| formula | space group | functional | result |
|---|---|---|---|
| YRu2SiC | Cmcm | r2SCAN | field gradient Vzz (Si) 1.84 ×10²¹ V/m²; field gradient's asymmetry (Si) 0.32; field gradient Vzz (C) -2.86 ×10²¹ V/m²; field gradient's asymmetry (C) 0.29 |
| Mg2Hg2RuO6 | C2/m | r2SCAN | field gradient Vzz (Mg) 1.09 ×10²¹ V/m²; field gradient's asymmetry (Mg) 0.47; quadrupole coupling size (Mg) 5.24 MHz; highest NQR line (Mg) 1.51 MHz; field gradient Vzz (Ru) -3.61 ×10²¹ V/m²; field gradient's asymmetry (Ru) 0.32 |
| FeGaF6 | R-3 | r2SCAN+U | field gradient Vzz (F) 12.8 ×10²¹ V/m²; field gradient's asymmetry (F) 0.21 |
| KLiPb2Br6 | R3 | r2SCAN+rVV10 | field gradient Vzz (K) 0.72 ×10²¹ V/m²; field gradient's asymmetry (K) 0.00; quadrupole coupling size (K) 1.05 MHz; highest NQR line (K) 0.524 MHz; field gradient Vzz (Li) 0.00 ×10²¹ V/m² |
| Cs3CmSb2O6 | P-3m1 | r2SCAN | field gradient Vzz (Sb) -28.9 ×10²¹ V/m²; field gradient's asymmetry (Sb) 0.00; quadrupole coupling size (Sb) 380 MHz; highest NQR line (Sb) 114 MHz; field gradient Vzz (O) 8.35 ×10²¹ V/m²; field gradient's asymmetry (O) 0.02 |
| AgAuSn6 | R-3 | r2SCAN | field gradient Vzz (Ag) 6.26 ×10²¹ V/m²; field gradient's asymmetry (Ag) 0.01; field gradient Vzz (Sn) -6.48 ×10²¹ V/m²; field gradient's asymmetry (Sn) 0.12 |
| Pd6Au5Ga | Immm | r2SCAN | field gradient Vzz (Ga) 1.67 ×10²¹ V/m²; field gradient's asymmetry (Ga) 0.25; quadrupole coupling size (Ga) 6.92 MHz; highest NQR line (Ga) 3.50 MHz |
| Ba3Lu2O6 | I4/mmm | r2SCAN | field gradient Vzz (Lu) 33.7 ×10²¹ V/m²; field gradient's asymmetry (Lu) 0.00; quadrupole coupling size (Lu) 2847 MHz; highest NQR line (Lu) 610 MHz |
| K2SrIn7 | Cmcm | r2SCAN | field gradient Vzz (K) 0.99 ×10²¹ V/m²; field gradient's asymmetry (K) 0.76; quadrupole coupling size (K) 1.45 MHz; highest NQR line (K) 0.790 MHz; field gradient Vzz (Sr) -1.42 ×10²¹ V/m²; field gradient's asymmetry (Sr) 0.08 |
| FeIn2Te4 | I-4 | r2SCAN+rVV10 | field gradient Vzz (Fe) 13.9 ×10²¹ V/m²; field gradient's asymmetry (Fe) 0.69; field gradient Vzz (Te) -30.0 ×10²¹ V/m²; field gradient's asymmetry (Te) 0.46 |
| CsSrTiF6 | Imma | r2SCAN+U | field gradient Vzz (Cs) 5.14 ×10²¹ V/m²; field gradient's asymmetry (Cs) 0.14; quadrupole coupling size (Cs) 0.427 MHz; highest NQR line (Cs) 0.091 MHz; field gradient Vzz (Sr) 8.29 ×10²¹ V/m²; field gradient's asymmetry (Sr) 0.96 |
| KCaSiO3(OH) | P21 | r2SCAN | field gradient Vzz (K) 2.95 ×10²¹ V/m²; field gradient's asymmetry (K) 0.39; quadrupole coupling size (K) 4.30 MHz; highest NQR line (K) 2.20 MHz; field gradient Vzz (Ca) 3.34 ×10²¹ V/m²; field gradient's asymmetry (Ca) 0.61 |
| Mn2CrVSe6 | R3 | r2SCAN | field gradient Vzz (Cr) 0.31 ×10²¹ V/m²; field gradient's asymmetry (Cr) 0.00; quadrupole coupling size (Cr) 1.12 MHz; highest NQR line (Cr) 0.559 MHz; field gradient Vzz (V) 0.82 ×10²¹ V/m²; field gradient's asymmetry (V) 0.00 |
| Yb2O2S | P-3m1 | r2SCAN | field gradient Vzz (O) -1.55 ×10²¹ V/m²; field gradient's asymmetry (O) 0.00; quadrupole coupling size (O) 0.962 MHz; highest NQR line (O) 0.289 MHz; field gradient Vzz (S) 4.30 ×10²¹ V/m²; field gradient's asymmetry (S) 0.00 |
| La2Cu15Zn2 | R-3m | r2SCAN | field gradient Vzz (La) 4.88 ×10²¹ V/m²; field gradient's asymmetry (La) 0.00; quadrupole coupling size (La) 24.3 MHz; highest NQR line (La) 5.21 MHz; field gradient Vzz (Zn) 1.82 ×10²¹ V/m²; field gradient's asymmetry (Zn) 0.00 |
| Mg4Zn3 | P6/mmm | r2SCAN | field gradient Vzz (Zn) 4.36 ×10²¹ V/m²; field gradient's asymmetry (Zn) 0.23; quadrupole coupling size (Zn) 12.9 MHz; highest NQR line (Zn) 3.82 MHz |
| C2H8Br3CdN | P2_1/c | r2SCAN+rVV10 | field gradient Vzz (N) -1.19 ×10²¹ V/m²; field gradient's asymmetry (N) 0.99; quadrupole coupling size (N) 0.587 MHz; highest NQR line (N) 0.585 MHz; field gradient Vzz (Cd) 3.55 ×10²¹ V/m²; field gradient's asymmetry (Cd) 0.35 |
| Pd5Cu2Bi | I4/mmm | r2SCAN | field gradient Vzz (Cu) 0.48 ×10²¹ V/m²; field gradient's asymmetry (Cu) 0.00; quadrupole coupling size (Cu) 2.57 MHz; highest NQR line (Cu) 1.29 MHz; field gradient Vzz (Bi) -5.72 ×10²¹ V/m²; field gradient's asymmetry (Bi) 0.00 |
| Cu5ZnSi | Cmcm | r2SCAN | field gradient Vzz (Zn) 5.07 ×10²¹ V/m²; field gradient's asymmetry (Zn) 0.89; quadrupole coupling size (Zn) 15.0 MHz; highest NQR line (Zn) 4.03 MHz; field gradient Vzz (Si) 2.45 ×10²¹ V/m²; field gradient's asymmetry (Si) 0.87 |
| Hf3Ti2Sb3 | P63/mcm | r2SCAN | field gradient Vzz (Hf) -2.37 ×10²¹ V/m²; field gradient's asymmetry (Hf) 0.15; quadrupole coupling size (Hf) 193 MHz; highest NQR line (Hf) 41.3 MHz; field gradient Vzz (Ti) -3.15 ×10²¹ V/m²; field gradient's asymmetry (Ti) 0.00 |
| TbPdIn | P-62m | r2SCAN | field gradient Vzz (In) -5.74 ×10²¹ V/m²; field gradient's asymmetry (In) 0.36; quadrupole coupling size (In) 107 MHz; highest NQR line (In) 17.7 MHz |
| BaCeAgSe2S | Cmcm | r2SCAN+rVV10 | field gradient Vzz (Se) 11.6 ×10²¹ V/m²; field gradient's asymmetry (Se) 0.05; field gradient Vzz (S) -5.17 ×10²¹ V/m²; field gradient's asymmetry (S) 0.93; quadrupole coupling size (S) 8.68 MHz; highest NQR line (S) 4.93 MHz |
| Cs4CdCl6 | R-3c | r2SCAN+rVV10 | field gradient Vzz (Cd) -0.027 ×10²¹ V/m²; field gradient's asymmetry (Cd) 0.00; field gradient Vzz (Cl) 6.64 ×10²¹ V/m²; field gradient's asymmetry (Cl) 0.14; quadrupole coupling size (Cl) 13.1 MHz; highest NQR line (Cl) 6.58 MHz |
| Tl2GeCl4 | I4/mmm | r2SCAN+rVV10 | field gradient Vzz (Tl) -10.4 ×10²¹ V/m²; field gradient's asymmetry (Tl) 0.00; field gradient Vzz (Ge) 0.73 ×10²¹ V/m²; field gradient's asymmetry (Ge) 0.00; quadrupole coupling size (Ge) 3.44 MHz; highest NQR line (Ge) 0.573 MHz |
| Ni7Ge2Si | I4/mmm | r2SCAN | field gradient Vzz (Ge) -2.10 ×10²¹ V/m²; field gradient's asymmetry (Ge) 0.00; quadrupole coupling size (Ge) 9.94 MHz; highest NQR line (Ge) 1.66 MHz; field gradient Vzz (Si) -1.23 ×10²¹ V/m²; field gradient's asymmetry (Si) 0.00 |
| Sc4TiAl5 | P4/mmm | r2SCAN | field gradient Vzz (Ti) 1.06 ×10²¹ V/m²; field gradient's asymmetry (Ti) 0.00; quadrupole coupling size (Ti) 6.34 MHz; highest NQR line (Ti) 1.36 MHz |
| Sc2C | Fd-3m | r2SCAN | field gradient Vzz (Sc) 0.00 ×10²¹ V/m²; field gradient Vzz (C) -0.68 ×10²¹ V/m²; field gradient's asymmetry (C) 0.00 |
| CaAu2Bi | Amm2 | r2SCAN | field gradient Vzz (Ca) -1.02 ×10²¹ V/m²; field gradient's asymmetry (Ca) 0.32; quadrupole coupling size (Ca) 1.00 MHz; highest NQR line (Ca) 0.213 MHz; field gradient Vzz (Bi) -19.4 ×10²¹ V/m²; field gradient's asymmetry (Bi) 0.92 |
| C11H16Cl2N2OPd | C2 | r2SCAN+rVV10 | field gradient Vzz (O) -18.9 ×10²¹ V/m²; field gradient's asymmetry (O) 0.88; quadrupole coupling size (O) 11.7 MHz; highest NQR line (O) 3.16 MHz |
| Cr2Al | P-3m1 | r2SCAN | field gradient Vzz (Cr) -0.39 ×10²¹ V/m²; field gradient's asymmetry (Cr) 0.00; quadrupole coupling size (Cr) 1.42 MHz; highest NQR line (Cr) 0.710 MHz; field gradient Vzz (Al) 1.37 ×10²¹ V/m²; field gradient's asymmetry (Al) 0.00 |
| NaFe2(SO3)2(OH)·H2O | P-1 | r2SCAN+U+rVV10 | field gradient Vzz (Na) -1.20 ×10²¹ V/m²; field gradient's asymmetry (Na) 0.35; quadrupole coupling size (Na) 3.02 MHz; highest NQR line (Na) 1.54 MHz |
| La2MnCuAs2O2 | P-4m2 | r2SCAN | field gradient Vzz (As) 4.62 ×10²¹ V/m²; field gradient's asymmetry (As) 0.00; quadrupole coupling size (As) 34.7 MHz; highest NQR line (As) 17.4 MHz |